DFT results

When YSe3 in Cmcm is calculated with r2SCAN+rVV10, the N_4d(E_F) of Y in states/(eV·Y atom) is 0.020 and the N_4p(E_F) of Se in states/(eV·Se atom) is 0.21. We ran AM05 on IrPt8 in I4/mmm and found that its density of states within about 0.2 eV of the Fermi energy is 1.772 states/eV per atom. We ran DFT-r2SCAN on Sr3Ge2O7 in I4/mmm (T = 600 K) and found that its lattice component of thermal conductivity (κ_l) is 4.0 W/(m·K), its isotopically pure κ_ph is 4.0 W/(m·K), its polycrystalline lattice thermal conductivity (100 nm grain size) is 3.3 W/(m·K), its lattice heat diffusivity is 1.2 mm²/s, its constant-volume volumetric heat capacity ρc_v is 3.21 MJ/(m³ K) and its heat-capacity-weighted anharmonic phonon linewidth as a percentage of frequency is 5.9. When La3BiN in P63/mmc is calculated with r2SCAN+rVV10, the La local moment is 0.05 μB. When n-type carriers in defect chalcopyrite cadmium gallium selenide is calculated with r2SCAN + spin-orbit coupling, the thermopower at 900 K for a doping level of 1e+18 cm⁻³ is -418 μV/K, the thermopower at 900 K for a doping level of 1e+19 cm⁻³ is -228 μV/K and the thermopower at 900 K for a doping level of 1e+20 cm⁻³ is -87 μV/K. We ran DD-RSH-CAM on the Pd self-interstitial in Na2PdO2 in Immm (remark: further charges may be stable) and found that its trap level E_t − E_v (0/+) is 1.54 eV and its trap depth E_c − E_t (0/+) is 3.32 eV. When AgCuCdSnSeS3 in P1 (+3% (010) biaxial strain) is calculated with DFT-PBEsol, the lowest q = 0 optical phonon frequency ν_opt (minus sign if imaginary) is 46.90 cm-1. When As0.19Te0.14Se0.67 glass is calculated with r2SCAN+rVV10 (remark: a learned potential made the glass), the mass density ρ_m is 4.536 g/cc, the Young's modulus is 13.546 GPa, the mean coordination number ⟨r⟩ is 2.253, the mean bond length ⟨d⟩ is 2.463 angstrom and the formation energy per atom is 0.041 eV atom⁻¹. We ran r2SCAN+rVV10 on UHICl in R3m and found that its hole eff. mass (ab plane) is 20 m_e. When the (110) surface plane of Sr24W8PN31 in Cm is calculated with DFT-r2SCAN (remark: perhaps lowered by a distortion), the surface energy σ is 1.01 J/m2. We ran DFT-r2SCAN on LaYPtGa in Amm2 and found that its Pt–Ga nearest-neighbor distance is 2.66 angstrom, its La–Pt nearest-neighbor distance is 2.89 angstrom and its Y–Ga nearest-neighbor distance is 3.00 angstrom. When La2IrAgGa in P21/m is calculated with DFT-r2SCAN, the DOS(E_F) is 0.72 per eV per atom.